{"compound": "MgTi₃N₂", "space_group": "P6₃/mmc, #194", "method": "r²SCAN+D3(BJ)", "calculated bandgap [eV]": 0.0}